{"compound": "MoWNi8", "space_group": "P2/m", "method": "DFT-r2SCAN", "density [g/cm³]": 10.51, "mean distance to the nearest neighbour [Å]": 2.479, "lattice constant a [Å]": 4.480, "lattice constant b [Å]": 2.577, "lattice constant c [Å]": 10.37, "β of the conventional cell [°]": 98.43}
{"compound": "Cr(SeO3)F", "space_group": "P-1", "method": "r2SCAN+U", "nearest neighbours (Se–O) [Å]": 1.65, "nearest neighbours (Cr–F) [Å]": 1.93}
{"compound": "Co2Cu3", "space_group": "R-3m", "method": "PET-OMat-S (machine-learned potential)", "volume [Å³/atom]": 11.4}
{"compound": "Cd4Ge2O7(O3)", "space_group": "Imm2", "system": "(130)-oriented surface", "method": "DFT-r2SCAN", "surface energy [J/m2]": 0.76}
{"compound": "ScRuIrSi", "space_group": "F-43m", "method": "DFT-r2SCAN", "wavelength (dip in reflectance) [nm]": 400, "reflectance (dip in reflectance) [%]": 39}
{"compound": "Y2W2C3", "space_group": "C2/m", "method": "DFT-r2SCAN", "volume [Å³/atom]": 14.8}
{"compound": "K3PO3Se", "space_group": "P21/m", "method": "DFT-r2SCAN", "hole mass (along b) [m_e]": 3.8, "hole mass (at 17° from c) [m_e]": 31}
{"compound": "(010) Ti2VN3 surface", "space_group": "P21/m", "system": "5.9 Å film", "method": "optB88-vdW", "work function [eV]": 3.50}
{"compound": "C4H10N4O6", "space_group": "P21/c", "method": "r2SCAN+rVV10", "electron density of states mass [m_e]": 12, "effective density of conduction states at 300 K [per cm³]": 1.1e+21, "distance to the next conduction band [eV]": 0.00, "hole mass [m_e]": 5.2, "hole density of states mass [m_e]": 8.3, "effective density of valence states at 300 K [per cm³]": 6e+20}
{"compound": "HfPN3", "space_group": "C2/c", "method": "DFT-r2SCAN", "electron density of states mass [m_e]": 2.0, "effective density of conduction states at 300 K [per cm³]": 7.1e+19, "distance to the next conduction band [eV]": 0.23, "hole mass [m_e]": 1.4, "hole density of states mass [m_e]": 1.7, "effective density of valence states at 300 K [per cm³]": 5.5e+19}
{"compound": "TlSrScBr6", "space_group": "P-31c", "method": "r2SCAN+rVV10", "nearest neighbours (Sc–Br) [Å]": 2.66, "nearest neighbours (Sr–Br) [Å]": 3.03, "nearest neighbours (Tl–Br) [Å]": 3.26}
{"compound": "InGaSe2I2", "space_group": "Cm", "method": "PET-OMat-S+D3(BJ) (machine-learned potential)", "lowest optical phonon at the zone centre (negative if imaginary) [cm⁻¹]": 24.64}
{"compound": "Li2MgAlBTe5", "space_group": "C2221", "method": "B3LYP", "computed least direct gap [eV]": 3.44, "computed band gap with spin-orbit coupling [eV]": 2.98, "density [g/cm³]": 4.05, "energy above competing phases [meV/atom]": 100}
{"compound": "SnTiSSe3", "space_group": "Pm", "method": "PBEsol+DMFT", "largest lasting moment of a d shell in the paramagnet [μB]": 0.073, "largest instantaneous moment of a d shell [μB]": 1.437, "mass enhancement of the quasiparticles": 1.023}
{"compound": "Ni5CoTe12", "space_group": "C2/m", "method": "r2SCAN+rVV10", "states at the Fermi level per eV per atom of its element (Ni 3d)": 0.46, "states at the Fermi level per eV per atom of its element (Co 3d)": 0.40, "states at the Fermi level per eV per atom of its element (Te 5s)": 0.016, "states at the Fermi level per eV per atom of its element (Te 5p)": 0.47}
{"compound": "Sc3RuC3", "space_group": "Cmcm", "method": "DFT-r2SCAN", "field gradient Vzz (Ru) [×10²¹ V/m²]": -11.5, "field gradient's asymmetry (Ru)": 0.13, "quadrupole coupling size (Ru) [MHz]": 128, "highest NQR line (Ru) [MHz]": 38.1}
{"compound": "CdBiSb", "space_group": "P1", "method": "r2SCAN+rVV10", "states at Fermi level with spin-orbit coupling [per eV per atom]": 0.41}
{"compound": "NdCuW2O8", "space_group": "P-1", "method": "r2SCAN shifted to the HSE06 gap", "remark": "4f levels left out", "computed onset above band gap [eV]": 0.21, "onset of direct absorption at 10 per μm [eV]": 3.19, "direct absorption at 589 nm [per μm]": 0.00, "efficiency of an ideal solar cell 0.5 μm thick by direct absorption [%]": 7.0}
{"compound": "HgPdP2O7", "space_group": "C2/c", "method": "r2SCAN with spin–orbit coupling", "remark": "The undoped crystal's own electrons and holes change the coefficient by 10 μV/K or more up to 10¹⁸ per cm³ at 900 K, and the second set's often at heavier doping and lower temperature too. Those values hang on the gap, and on giving electrons and holes the same relaxation time. r2SCAN usually makes a gap too narrow. HSE06 gives these bands a gap of 3.38 eV; The holes are so heavy that they may hop rather than move in bands, which the calculation assumes", "undoped Seebeck coefficient with scattering by density of states (900 K) [μV/K]": -875}
{"compound": "MnFe4N5", "space_group": "I4/m", "method": "r2SCAN+DMFT at 600 K, paramagnetic", "paramagnet's gap by DMFT [eV]": 0.0}
{"compound": "SrPbLaFeO6", "space_group": "P21", "system": "start: r²SCAN", "method": "G0W0@r2SCAN", "band gap by G0W0 from r2SCAN [eV]": 2.10, "least direct gap within one spin by G0W0 from r2SCAN [eV]": 2.26, "splitting of the conduction edge between the spins by G0W0 from r2SCAN [eV]": 0.00, "splitting of the valence edge between the spins by G0W0 from r2SCAN [eV]": 0.00}
{"compound": "CoAu2AgIn", "space_group": "P3m1", "system": "(11-20) surface, 6.5 Å film", "method": "HISS", "computed band gap [eV]": 0.00}
{"compound": "C2H6MgO6", "space_group": "P21/c", "method": "r2SCAN+rVV10", "distance to the next valence band [eV]": 0.00}
{"compound": "(11-20) Ag6MnF12 surface", "space_group": "R-3", "system": "terminated by AgF over AgF and F", "method": "DFT-r2SCAN", "outer atoms move out from slab middle (Ag) [Å]": -1.06, "outer atoms move out from slab middle (F) [Å]": -0.55}